Calculated properties

La<sub>2</sub>YAgS<sub>5</sub> in Cmc2<sub>1</sub>, orthorhombic (at T = 300 K) was studied in r²SCAN, where its cubic anharmonic force as a percentage of the harmonic force at classical thermal displacements equals 18, its % of heat-carrying phonon scattering from 4ph processes equals 17 and its percentage of lattice thermal conductivity from wave-like tunnelling equals 34.
Within r2SCAN+rVV10, hexagonal BN(0001) deposited on GaSb(110) is found to have a work of separation per unit area of 0.226 J/m^2, a minimum interfacial distance of 3.55 Å and a dipole-induced potential shift at the interface of -0.209 eV.
Within r²SCAN, Mg<sub>3</sub>Ti<sub>2</sub>TaN<sub>6</sub> in C2/m, monoclinic (remark: metallic, and in good metals electrons carry most of the heat) is found to have a Pugh ratio (K/G) of 1.31, a longitudinal speed of sound of 8.62 km s⁻¹, a sound velocity v<sub>T</sub> (shear mode) of 5.30 km s⁻¹, an average elastic wave velocity v<sub>m</sub> of 5.85 km s⁻¹, a θ<sub>Debye</sub> of 808 K and an amorphous limit of the lattice thermal conductivity of 2.3 W/m·K.
Within r2SCAN with HSE06 band edges, O vacancy in K2NiF4-type Ca2SiO4 in I4/mmm (site 4c at 0 0.5 0) (remark: further charges may be stable) is found to have a (2+/+) level relative to the valence band maximum of 3.30 eV, a (2+/+) level's depth below the conduction band minimum of 2.83 eV, a (+/0) level relative to the valence band maximum of 3.69 eV and a (+/0) level's depth below the conduction band minimum of 2.43 eV.
Within vdW-DF3-opt1, HfSnO<sub>4</sub> in I-4m2, tetragonal is found to have a calculated lowest direct band-gap energy E<sub>dir</sub> of 3.323 eV.
Within r2SCAN+rVV10, C<sub>9</sub>H<sub>6</sub>CoN<sub>6</sub>O<sub>2</sub> in C2/m, monoclinic is found to have a layer exfoliation energy of 22.0 meV Å⁻², an E<sub>exfol</sub>/atom of 36 meV/atom, an ionization potential of the 2D sheet of 5.09 eV, a monolayer electron affinity χ of 3.63 eV and a net moment μ<sub>net</sub> of the free-standing layer of 3 μB per formula unit.
Within r²SCAN, PrFe<sub>2</sub>Ge<sub>2</sub> in I4/mmm, tetragonal is found to have an ω<sub>p</sub> of 3.89 eV, a root-mean-square Fermi velocity of 4.65 ×10⁵ m/s, a ρλ of 18.4 ×10⁻¹⁶ Ω m², an ω<sub>p</sub>,min of 3.71 eV, a maximum plasma frequency of 4.23 eV and a figure of merit ρλ along the optimal transport axis of 17.0 ×10⁻¹⁶ Ω m².
Sc<sub>8</sub>CoGa<sub>3</sub> in P6<sub>3</sub>mc, hexagonal was studied in r²SCAN, where its ω<sub>p</sub> equals 0.76 eV, its root-mean-square Fermi velocity equals 2.03 ×10⁵ m/s, its ρλ equals 198 ×10⁻¹⁶ Ω m², its ω<sub>p</sub>,min equals 0.59 eV, its maximum plasma frequency equals 0.83 eV and its figure of merit ρλ along the optimal transport axis equals 177 ×10⁻¹⁶ Ω m².
Hole carriers in KNdPdO<sub>3</sub> in C2/m, monoclinic was studied in r2SCAN + spin-orbit coupling (remark: The undoped crystal's own electrons and holes change the coefficient by 10 μV/K or more up to 10¹⁸ per cm³ at 600 K and up to 10²⁰ at 900 K, and the second set's often at heavier doping and lower temperature too. Those values, of which some even have their sign reversed, hang on the gap, and on giving electrons and holes the same relaxation time. r2SCAN usually makes a gap too narrow. In the DFT code and without spin-orbit coupling, HSE06 gives these bands a gap of 2.35 eV), where its S at carrier concentration 1e+18 cm⁻³ and T = 300 K equals 769 μV K⁻¹, its S at carrier concentration 1e+19 cm⁻³ and T = 300 K equals 571 μV K⁻¹, its S at carrier concentration 1e+20 cm⁻³ and T = 300 K equals 372 μV K⁻¹ and its S at carrier concentration 1e+21 cm⁻³ and T = 300 K equals 170 μV K⁻¹.
monoclinic PbCdI4 in C2/m was studied in r2SCAN+rVV10, where its EFG tensor eigenvalue V<sub>zz</sub> for Pb equals 3.42 ×10²¹ V/m², its η<sub>Q</sub>(Pb) equals 0.86, its EFG tensor eigenvalue V<sub>zz</sub> for Cd equals -1.28 ×10²¹ V/m² and its η<sub>Q</sub>(Cd) equals 0.75.
Within r2SCAN+rVV10, V<sub>2</sub>TeSe<sub>3</sub> in Pm, monoclinic is found to have a magnetization M of 0.42 Bohr magnetons per atom.
Within WC, the (110) surface of Sc4TiSb5 in I4/mmm (11.5 Å film) is found to have a D(E) averaged from about 0.2 eV below to about 0.2 eV above E<sub>F</sub> of 0.397 states/eV per atom.